First-principles data

With r2SCAN+rVV10 with HSE06 band edges, we obtain for the orthorhombic KO(110)/tetragonal CuGaS2(101) interface a valence band offset of the film with respect to the substrate of -0.198 eV and a conduction band offset of the film with respect to the substrate of 1.86 eV. With vdW-DF-C09, we obtain for tetragonal Ti2Ir2Co2ZnGa [P-4m2, no. 115] a cell volume per atom of 13.1 Å3/atom. With HSE06, we obtain for germanium on the zirconium site in zirconium-oxygen glass (33.3 at.% Zr and 66.7 at.% O) (remark: this method failed its lab check; a learned potential made the glass) a σ[ε(0/-1)] over sites, level referenced to the VBM of 0.18 eV, a σ[ε(-1/-2)] over sites, level referenced to the VBM of 0.45 eV and a σ[ε(0/-2)] over sites, level referenced to the VBM of 0.30 eV. Calculations on the β-PbF2(111)/rhombohedral RbLaS2(0001) interface with r2SCAN+rVV10 with HSE06 band edges yield a valence band offset of the film with respect to the substrate of -3.56 eV.